First-principles data

compound  symmetry  method  remark  result
monoclinic ScMgAlH8  #3  r2SCAN meta-GGA  -  unit cell volume 101.6 Å³; number of atoms in the cell 11
jeppeite (potassium hexatitanate)  #12  r2SCAN+rVV10  -  cell volume V (Z = 2) 527.5 Å³
CsRbF2  P4/mmm  DFT-LDA  -  cell volume V 90.92 Å³; number of formula units Z 1; volume per atom 22.73 Å³
RbAlSbH  R3m  r2SCAN meta-GGA  -  volume of the unit cell (hexagonal axes) 332.1 Å³; number of formula units Z 3
tetragonal Li3In  #139  GGA-PBE  -  conventional cell volume (8 atoms) 151.9 Å³
Ga2SbP  P-4m2  r2SCAN meta-GGA  -  unit cell volume 97.19 Å³; number of formula units Z 1
tetragonal calcium titanium trioxide  #99  PET-MAD-S 1.6 (machine-learned potential)  doubtful: it relaxed to a cell whose proportions differ from the given one's by over 8%  conventional cell volume (5 atoms) 58.56 Å³
tetragonal MgZrAs2  #141  r2SCAN meta-GGA  -  volume of the conventional unit cell (16 atoms) 333.0 Å³
ellisite (Tl3AsS3)  -  r2SCAN meta-GGA  -  cell volume (hexagonal axes, 21 atoms) 581.1 Å³; volume per atom 27.67 Å³
monoclinic Hf5ZrN3  #12  r2SCAN meta-GGA  -  unit cell volume 557.6 Å³; number of atoms in the cell 36; volume per atom 15.49 Å³
Dy2NiCu3Si4  P-4m2  r2SCAN meta-GGA  -  cell volume V (10 atoms) 152.6 Å³
InGaPAs  R3m  PET-OMat-S (machine-learned potential)  -  cell volume V (hexagonal axes) 302.3 Å³; number of formula units Z 3
monoclinic Sc2PtSn2  #12  r2SCAN meta-GGA  -  unit cell volume 432.6 Å³; number of formula units Z 4; volume per atom 21.63 Å³
cubic Cr7Ge  #200  MACE-MPA-0 (machine-learned potential)  -  cell volume V (8 atoms) 94.83 Å³; volume per atom 11.85 Å³
TaTi3C2Si2  Pmm2  SOGGA  -  cell volume 107.2 Å³; number of atoms in the cell 8; volume per atom 13.39 Å³
monoclinic TaTiVHfS8  #10  r2SCAN+D3(BJ)  -  cell volume V (Z = 1) 238.5 Å³; volume per atom 19.87 Å³
tetragonal MgBeGe2P4  #82  PET-OMAD-S (machine-learned potential)  -  unit cell volume (16 atoms) 312.5 Å³
tetragonal Ca2MgNpN4  #139  r2SCAN meta-GGA  -  cell volume (16 atoms) 220.6 Å³; volume per atom 13.79 Å³
RbAgTe  P63/mmc  r2SCAN meta-GGA  -  unit cell volume (Z = 2) 207.2 Å³; volume per atom 34.53 Å³
orthorhombic Nb2CrSi6  #21  PET-OMat-S (machine-learned potential)  -  volume of the unit cell 250.1 Å³; number of formula units Z 2; volume per atom 13.90 Å³
trigonal HfTiSe2Te2  #156  DFT-LDA  -  cell volume 145.7 Å³; number of atoms in the cell 6
AuCu3-type ScIn3  Pm-3m  PET-OMat-S (machine-learned potential)  -  cell volume (Z = 1) 94.09 Å³
tetragonal RuNiCuAl3  #99  r2SCAN meta-GGA  -  cell volume (Z = 1) 76.23 Å³
tetragonal LaAg4Al2  #139  BEEF-vdW  -  cell volume V 282.2 Å³; number of atoms in the cell 14
orthorhombic WTi2Ru5  #42  r2SCAN meta-GGA  -  unit cell volume 459.6 Å³; number of formula units Z 4
AgCuInGaTe4  I-4  r2SCAN+rVV10  -  unit cell volume 480.5 Å³; number of formula units Z 2
trigonal RbZnSbCl6  #149  HSE06 hybrid DFT  -  volume of the unit cell 287.3 Å³; number of atoms in the cell 9; volume per atom 31.93 Å³
rhombohedral PbCdSeTe  #160  r2SCAN meta-GGA  -  conventional cell volume (hexagonal axes) 344.1 Å³; number of formula units Z 3
Au  I4/mmm  SevenNet-0 (machine-learned potential)  doubtful  unit cell volume (2 atoms) 36.29 Å³
monoclinic Sr3RhZn3  #12  r2SCAN+rVV10  -  volume of the conventional unit cell (28 atoms) 744.2 Å³
Mn4AlSnGe  P4/nmm  r2SCAN meta-GGA  -  cell volume 443.5 Å³; number of atoms in the cell 28
cubic perovskite CsCaF3  Pm-3m  GGA-PBE  -  cell volume 95.94 Å³; number of atoms in the cell 5